rhombohedral Ag3Cu2 intermetallic (R-3m, No. 166), (10-11)-oriented surface, thickness t = 12.0 Å | r2SCAN | DOS near EF (about ±0.2 eV): 0.287 states/eV per atom